Computed values

With DFT-r2SCAN, we obtain for trigonal Bi₂LaMg₂ (space group P3̄m1, trigonal) a magnetic moment of 0.00 μB per formula unit.

With DFT-PBEsol, we obtain for cubic Ga₇Ni₃ (space group Im3̄m, cubic) a magnetic moment of 0.00 μB per formula unit.

With DFT-r2SCAN, we obtain for CaCu6Si2 (space group P4/mmm) a magnetic moment of 0.00 μB per formula unit.

Calculations on rhombohedral Cs₁₆HgP₈Zn₄ (space group R3̄m, rhombohedral) with DFT-HSE06 yield a magnetic moment of 0.00 μB per formula unit.

With DFT-PBE, we obtain for dolomite-type B₂MgO₆Sn a magnetic moment of 0.00 μB per formula unit.

Calculations on MnFeAl3Si (space group Amm2) with DFT-r2SCAN (remark: the magnetic order is undecided) yield a magnetic moment of 0.00 μB per formula unit.

Calculations on GdScN2 (space group R-3m) with DFT-PBE yield a magnetic moment of 7.0 μB per formula unit.

Calculations on rhombohedral F₆MnZr (space group R3̄, rhombohedral) with PBEsol+SOC (remark: other calculations of this phase find no net moment) yield a magnetic moment of 5.00 μB per formula unit.

With DFT (LDA), we obtain for Ni2SbPO8 (space group Imm2) (remark: another spin order may be lower) a magnetic moment of 1.98 μB per formula unit.

Calculations on tetragonal CaCu₃Li₂Y₄ (space group P4/mmm, tetragonal) with DFT-r2SCAN yield a magnetic moment of 0.00 μB per formula unit.

Calculations on cubic HfNi₄Pd (space group F4̄3m, cubic) with DFT-r2SCAN yield a magnetic moment of 1.20 μB per formula unit.

With DFT-PBEsol, we obtain for LiDy2Rh (space group Fm-3m) (remark: 4f moments left out) a magnetic moment of 0.00 μB per formula unit.

Calculations on rhombohedral CuLiMg₃Ni₃O₈ (space group R3̄m, rhombohedral) with r²SCAN+U yield a magnetic moment of 8.0 μB per formula unit.

Calculations on trigonal H₆MgMn (space group P312, trigonal) with TASK (remark: not the ground state) yield a magnetic moment of 3.00 μB per formula unit.

With DFT-r2SCAN, we obtain for orthorhombic CoF₇RbZr (space group Cmcm, orthorhombic) (remark: another spin order may be lower) a magnetic moment of 3.0 μB per formula unit.

Calculations on monoclinic Fe₂Mn (space group C2/m, monoclinic) with DFT-r2SCAN yield a magnetic moment of 0.00 μB per formula unit.